According to PET-OMat-S (machine-learned potential), barium scandium indium silicide (BaScInSi2) in Cmmm has a unit cell volume of 501.3 Å³, a number of formula units Z of 4 and a volume per atom of 25.07 Å³. According to HSE, lanthanum palladium antimonide (LaPdSb) in F-43m has a unit-cell volume (Z = 4) of 315.9 Å³. At the r2SCAN+rVV10 level, lithium sulfide (Li2S2) in P6_3/mmc shows a unit cell volume of 129.1 Å³, a number of atoms in the cell of 8 and a volume per atom of 16.14 Å³. At the PET-OMAD-S+D3(BJ) (machine-learned potential) level, ordered AlSb0.25As0.75 in P2_1 shows a cell volume V (16 atoms) of 342.7 Å³.